Calculated properties

r²SCAN predicts that the neutral Fe vacancy in iron monoaluminide in P4/mmm (Fe-rich limit) has a defect formation energy (no ionic relaxation) of 0.86 eV and a net magnetic moment change Δμ of 1.6 μ_B.
r²SCAN predicts that the neutral Co vacancy in Co6GaAl5 in Cmmm (4k site at (0, 0, 0.25), Co-rich conditions) has a defect formation energy (no ionic relaxation) of 1.26 eV and a net magnetic moment change Δμ of 1.2 μ_B.
r²SCAN gives the neutral P vacancy in RuPS in P21/c (P-rich limit) a defect formation energy (no ionic relaxation) of 3.64 eV.
r²SCAN predicts that the neutral S vacancy in Ag2ZnGeS4 in Pmn21 (Wyckoff position 2a at (0, 0.38, 0.84), S-rich limit) has a defect formation energy (no ionic relaxation) of 2.77 eV and a net magnetic moment change Δμ of 0.0 μ_B.
r²SCAN gives the neutral Mg vacancy in Sc4MgPd5 in P4/mmm (Mg-rich limit) a defect formation energy (no ionic relaxation) of 2.06 eV and a net magnetic moment change Δμ of 0.0 μ_B.